Computed values

| compound | symmetry | system | method | result |
|---|---|---|---|---|
| Sr3AlHO4 | I4/mcm | - | DFT-HSE06 | ε∞ 3.36; optical index n 1.83; optical anisotropy Δn 0.006; R (below Eg) 0.086; electronic contribution to the polarizability 13.3 Å³ per formula unit |
| body-centered cubic vanadium metal | - | +1.5% uniaxial deformation along [111] | MACE-MPA-0 (machine-learned potential) | strain energy per atom 0.205 meV per atom; axial stress under uniaxial loading (tensile positive) 0.350 GPa |
| CuAg4Au5 | P4/mmm | - | DFT-r2SCAN | C11 170 GPa; C12 105 GPa; C13 122 GPa; C33 154 GPa; C44 43.2 GPa; C66 21.6 GPa |
| GaCr4Se8 | F-43m | - | DFT-r2SCAN | local magnetic moment on Ga 0.03 μB; local magnetic moment on Cr 2.85 μB |
| BaCuSn2Ge | I4mm | - | DFT-HSE06 | density of electronic states g(E) within roughly 0.4 eV on either side of the Fermi level 0.228 states/eV per atom; maximum phonon frequency at Γ (simulation cell) 190.8 cm^-1; alloy formation enthalpy from the I4mm parent compounds BaCuSn3 and BaCuGe3 8.613 meV per atom |
| SrCaGe (102) | Pnma | - | DFT-r2SCAN | E_surf 0.77 J/m^2 |
| LaAgP2Se6 | P-31c | - | r2SCAN+rVV10 | Vzz at the Ag nucleus -1.80 ×10²¹ V/m²; silver electric field gradient (EFG) asymmetry parameter 0.00; Vzz at the La nucleus -2.58 ×10²¹ V/m²; lanthanum electric field gradient (EFG) asymmetry parameter 0.00; absolute value of eQV_zz/h at the lanthanum nucleus 12.9 MHz; La NQR frequency ν_NQR (highest line) 2.75 MHz |
| La2Mg4CoRh | Amm2 | - | DFT-r2SCAN | local magnetic moment on Co 1.63 μB |
| CuFe2InSe4 | I-42m | - | DFT-r2SCAN | E_hull 55 meV per atom; cohesion energy 3.65 eV atom⁻¹; crystal density 5.36 g/cc |
| Sr8AgZn2 | C2/m | - | DFT-r2SCAN | shortest Sr–Zn bond length 3.25 Å; shortest Sr–Ag bond length 3.41 Å |
| Ga4SnSb3 | I-42m | - | DFT-r2SCAN | crystal density 5.48 g/cc; energy above the convex hull of competing phases 48 meV per atom; cohesion energy 2.91 eV atom⁻¹; Fermi-level density of states 0.33 per eV per atom |
| Sr4AgAu3P2Sb2 | Imm2 | - | DFT-HSE06 | density of electronic states g(E) within roughly 0.4 eV on either side of the Fermi level 0.066 states/eV per atom; alloy formation enthalpy from the P-6m2 parent compounds Sr2Ag2PSb and Sr2Au2PSb 6.697 meV per atom |